Calculations on Ag₂Cr₃NbS₈ (C2) with r²SCAN (remark: the magnetic order is undecided) yield a total magnetic moment per formula unit of 9.00 μB.
With PBEsol, we obtain for Mn₂Fe₃Co₆Ge (Immm) a total magnetic moment per formula unit of 23.27 μ_B.
With r2SCAN+rVV10, we obtain for KAlP₂O₇ (P2₁/c) a magnetic moment per formula unit of 0.00 μB.
Calculations on CrVF₆ (R3̄) with mBJ yield a total spin moment per formula unit of 5.00 μB.